Calculated properties

| compound | space group | functional | largest local spin moment inside an integration sphere [Bohr magnetons] |
|---|---|---|---|
| BaPdPuS3 | P21/m | DFT (r2SCAN) | 4.28 |